Computed values

According to r²SCAN+rVV10, LiCrVF₆ [P-31c] has a ρ_calc of 3.89 g/cc, a formation energy with respect to competing phases of -12 meV atom⁻¹ and a crystal binding energy relative to isolated atoms of 4.90 eV/atom.
At the r²SCAN+rVV10 level, Cs2AgBiF6 [Fm-3m] shows a ρ_calc of 5.78 g/cc, a formation energy with respect to competing phases of 17 meV atom⁻¹ and a crystal binding energy relative to isolated atoms of 3.78 eV/atom.
At the DFT (PBEsol) level, Nb₂VB₆ [R-3m] shows an electronic DOS in a window of about ±0.4 eV centered on the Fermi energy of 0.409 states/eV per atom, a polycrystalline shear modulus in the Voigt-Reuss-Hill approximation of 223.2 GPa, a VRH Young's modulus of 536.0 GPa, a maximum phonon frequency at Γ (simulation cell) of 870.1 cm-1, an alloy formation enthalpy from the P6/mmm parent compounds NbB₂ and VB₂ of 29.16 meV atom⁻¹ and a νH of 0.201.
At the PBE+D3(BJ) level, a sheet of In2SeS [Cm] (2 layers) shows a cleavage energy Ecl of 0.31 J/m^2.
At the r2SCAN meta-GGA level, Cs₄Ni₃In₅ [P-3m1] (NSP calculation) shows a ΔEf of -0.18 eV/atom.
At the derived from r²SCAN and from harmonic phonons (PBEsol) level, double perovskite strontium copper tungstate shows a harmonic volumetric specific heat at 298 K calculated with PBEsol of 2.71 MJ/(m³·K).
At the r²SCAN, from the Fermi surface level, Zr10ReSb5 [I422] shows a directionally averaged Drude plasma energy of 2.14 eV.
At the r2SCAN meta-GGA level, Li₃Tl₂F₇ [R3m] shows a total magnetic moment per atom of 0.00 Bohr magnetons per atom.
According to HSEsol, NaAgSnTe₂ [P4/nmm] has a calculated Eg of 0.83 eV.
At the r²SCAN+U level, CoAl₂F₉ [P-3m1] (remark: the magnetic order is undecided) shows a largest local moment of 3.20 μB, a spontaneous magnetization of 0.00 T and an energetic preference for ferromagnetism over the lowest-lying alternative ordering of -3 meV per magnetic atom.
According to r²SCAN+rVV10, K₂CrSe₂ [Ibam] has a rigidity modulus of 9 GPa and an E-modulus of 25 GPa.
According to DFT (PBEsol), ZrSiC2 [R3m] has a unit cell dimension a of 3.286 angstrom, a unit cell dimension c of 16.88 angstrom, a ρ_calc of 4.524 g/cc, a ⟨dNN⟩ of 1.970 angstrom, a shortest C–X distance (X in the first shell) of 1.896 angstrom and a longest C–X distance (X = first-shell neighbor) of 2.111 angstrom.
At the DFT (PBE) level, Co₂Hf₂Ta₂O₁₁ [P-1] shows a ΔEf of -2.51 eV/atom.
According to DFT (PBE), Cs₄CoO₄ [I-42m] has a total magnetic moment per atom of 0.00 Bohr magnetons per atom.
According to r²SCAN+U fit to orders, Monte Carlo, LiMnSbO₄ [P4/nmm] (transition: Néel) has an antiferromagnetic ordering temperature T_N by total-energy mapping of 89 K.
According to DFT (PBEsol), Mo₂IrB₂ [P4/mbm] (wavelength: 633, thickness: 10) has a minimum plasma energy over polarizations of 2.65 eV, an optical reflectivity at a wavelength of 633 nm of 55 %, a plasmonic quality factor −ε1/ε2 at 633 nm of 0.00, a CIE L* of 79, an a* (redness/greenness) of 0.00 and a color coordinate b* of -2.
At the r2SCAN meta-GGA level, Li₂TiO₃ (lithium metatitanate) [C2/c] shows a bulk elastic modulus of 136 GPa.
According to PET-OMat-S (machine-learned potential), Hg₄ZnS₂Te₃ [R3m] has a bulk elastic modulus of 39 GPa.
At the an independent-particle absorption spectrum (r²SCAN, shifted to HSE06's gap) level, Na₄ZnPBr₃ [P6₃/mmc] (gap: HSE06, wavelength: 589, thickness: 500) shows a calculated optical absorption edge minus bandgap of 0.01 eV, an index of refraction at 589 nm of 2.22 and a birefringence at 589 nm of 0.454.
At the DFT (PBEsol) level, LiNO₃ (lithium nitrate) [R-3c] (+1.6% equibiaxial strain in (0001)) shows a calculated lowest direct band-gap energy E_dir of 3.406 eV.
At the DFT (PBEsol) level, the (11-20) surface of AgTlSe2 [R3m] (4.3 Å film) shows a calculated lowest direct band-gap energy E_dir of 0.970 eV.
At the r²SCAN+rVV10 level, TlSnF3 [Cmcm] shows a ρ_calc of 6.51 g/cc and a crystal binding energy relative to isolated atoms of 3.94 eV/atom.
At the r2SCAN meta-GGA level, LuNi₄P₂ [P4₂/mnm] (species: P) shows an energy required to release solid phosphorus of 2.12 eV per P atom and a mass fraction released as P in the first step of 11.5 %.
At the r²SCAN+rVV10 level, Ta₃As₂O₁₀F [R3] shows a total magnetic moment per atom of 0.00 Bohr magnetons per atom.